At the optB86b-vdW level, MoReS2Se2 (P-6m2) shows a conventional cell volume of 112.2 Å³ and a number of atoms in the cell of 6.
At the rVV10 level, V4Se3S5 (Cm) shows a conventional cell volume of 461.1 Å³, a number of atoms in the cell of 24 and a volume per atom of 19.21 Å³.
At the LDA level, MgPt2Sb2Y (P-4m2) shows a conventional cell volume (6 atoms) of 129.1 Å³ and a volume per atom of 21.52 Å³.
At the PBE level, Ti3SiO8 (Cmmm) shows a conventional cell volume of 239.9 Å³, a number of atoms in the cell of 24 and a volume per atom of 9.994 Å³.